DFT results

- Hf2SnSiO8 [P-1]: PBEsol volume of the unit cell (12 atoms) 123.6 Å³
- ordered W0.5Mo0.5 [Cmme]: PBEsol unit cell volume 124.1 Å³, number of atoms in the cell 8, volume per atom 15.52 Å³
- O8 Pb6 Ti1 [P21/c]: SCAN unit-cell volume (Z = 2) 568.8 Å³
- C2 Hf1 N2 V2 Zr1 [C2/m]: PBEsol (remark: doubtful) volume of the unit cell 333.5 Å³, number of formula units Z 4
- Al9 Co4 Er11 [Cmmm]: r2SCAN cell volume V 992.6 Å³, number of formula units Z 2
- AgZnGaTe3 [C2221]: r2SCAN volume of the conventional unit cell 718.8 Å³, number of atoms in the cell 24, volume per atom 29.95 Å³
- Ag1 Ca1 La1 O6 Te1 [F-43m]: PBEsol cell volume 553.5 Å³, number of formula units Z 4
- Au1 P2 Zr6 [P-62m]: PET-OMat-S (machine-learned potential) cell volume (Z = 1) 177.7 Å³, volume per atom 19.75 Å³